First-principles data

Ba3In2O6 (I4/mmm), Tl(In), 1 in every 6 substituted by r2SCAN+SOC (remark: doubtful: it includes the strain energy of another functional's geometry) → substitution energy E_sub 2.68 eV
Tl2ZrBr6 (C2/m), Pb(Tl), 1 in every 8 substituted by PET-OMat-S (machine-learned potential) → substitution energy E_sub 0.71 eV
In3Ga3AlSb7 (Cm), Sn substituting for In (site 2 of 3), 1 in 9 by HSE06 (remark: doubtful) → substitution energy E_sub 1.19 eV
Hf5Ir3 (P63/mcm), Zr(Hf) (8-fold site), 1 in every 20 substituted by HSE06 → substitution energy E_sub 0.05 eV
Ag5Cu3 (Pmm2), Au(Cu) (site 2 of 2), 1 in every 12 substituted by HSE06 (remark: doubtful: it includes the strain energy of another functional's geometry) → substitution energy E_sub -0.25 eV
Ba2YPdO6 (Fm-3m), Zr(Y), 1 in every 4 substituted by PBEsol → substitution energy E_sub -1.98 eV
Rb2HgSnTe4 (I-42m), Ca(Rb), 1 in every 8 substituted by PBEsol (remark: doubtful) → substitution energy E_sub -0.58 eV
ordered InTe0.375Se0.5S0.125 (P3m1), Br(Se) (site 3 of 4), 1 in every 12 substituted by SevenNet-l3i5+D3(BJ) (machine-learned potential) → substitution energy E_sub -0.28 eV
AlB2-type NbB2 (P6/mmm), Re substituting for Nb, 1 in 8 by PBEsol → substitution energy E_sub 2.89 eV
rock-salt PbTe (Fm-3m), Au substituting for Pb, 1 in 16 by MACE-MPA-0 (machine-learned potential) → substitution energy E_sub 1.55 eV
CaMg8Y3 (P3m1), Ti substituting for Y (next to 3 Ca, 12 Mg and 1 Y), 1 in 9 by r2SCAN → substitution energy E_sub 1.45 eV
URhAl (P-62m), Ir(Rh) (next to 6 Al and 3 U), 1 in every 9 substituted by MACE-MPA-0 (machine-learned potential) → substitution energy E_sub -0.24 eV
Sr2Pt3Ga4Sn (P-4m2), K(Sr), 1 in every 8 substituted by PBEsol (remark: doubtful) → substitution energy E_sub 1.82 eV
FeAlGe (P42/mmc), Cu(Fe), 1 in every 8 substituted by HSE06 → substitution energy E_sub -0.62 eV
Tl2Au4S3 (Pmmn), Cd substituting for Au (site 2 of 2), 1 in 16 by MACE-MPA-0 (machine-learned potential) → substitution energy E_sub -0.26 eV
Zr3AlN2 (P63/mmc), Nb(Zr) (6-fold site), 1 in every 24 substituted by PBEsol → substitution energy E_sub 1.45 eV
NiAg8 (I4/mmm), Au(Ag) (next to 10 Ag and 2 Ni), 1 in every 24 substituted by r2SCAN+SOC (remark: doubtful: it includes the strain energy of another functional's geometry) → substitution energy E_sub -0.29 eV
AuPSe4 (P-1), Bi substituting for Se (site 3 of 4), 1 in 24 by SG4 (remark: doubtful: it includes the strain energy of another functional's geometry) → substitution energy E_sub 0.75 eV
W2OF8 (C2/m), Nb(W), 1 in every 6 substituted by r2SCAN+rVV10 (remark: doubtful) → substitution energy E_sub -3.20 eV
ZrSn3Se8 (P2/m), As(Se) (site 1 of 3), 1 in every 16 substituted by HSE06+D3(BJ) (remark: doubtful: it includes the strain energy of another functional's geometry) → substitution energy E_sub 2.44 eV
Ca4LaY3Te8 (R-3m), S(Te) (next to 3 Ca, 1 La and 2 Y), 1 in every 16 substituted by LDA (remark: doubtful: it includes the strain energy of another functional's geometry) → substitution energy E_sub -1.08 eV
TiWMn4 (F-43m), Mg substituting for Ti, 1 in 4 by PBEsol → substitution energy E_sub 1.48 eV
WMoS2Te2 (P21/m), Sb substituting for Mo, 1 in 4 by rVV10 → substitution energy E_sub 3.55 eV
Ti3Ni4 (R-3), Rh substituting for Ti, 1 in 12 by LDA (remark: doubtful: it includes the strain energy of another functional's geometry) → substitution energy E_sub 0.25 eV
TiSnTe4 (I-4), Sb substituting for Sn, 1 in 5 by HSE06 → substitution energy E_sub 0.84 eV
ordered GaAs0.5Sb0.5 (Cm), Pb(Ga) (site 4 of 8), 1 in every 24 substituted by PBEsol (remark: doubtful) → substitution energy E_sub 1.32 eV
ordered Ga0.75Al0.25P0.5As0.5 (Amm2), Ge(As), 1 in every 8 substituted by r2SCAN → substitution energy E_sub 1.72 eV
Sb2STe2 (R-3m), Cd(Sb), 1 in every 14 substituted by r2SCAN+rVV10 → substitution energy E_sub -0.29 eV
wolframite-type ScTaO4, Pb(Sc), 1 in every 4 substituted by MS1 (remark: doubtful: it includes the strain energy of another functional's geometry) → substitution energy E_sub 8.12 eV
YSc2InN (P2/m), W substituting for Sc, 1 in 12 by PBEsol → substitution energy E_sub 2.70 eV
A15 Nb3Pt, Si(Pt), 1 in every 8 substituted by PET-OMat-S (machine-learned potential) → substitution energy E_sub 0.44 eV
GaBiO4 (Cmmm), Cl(O) (next to 1 Bi and 2 Ga), 1 in every 16 substituted by r2SCAN (remark: doubtful: two programs disagree under PBEsol) → substitution energy E_sub 1.37 eV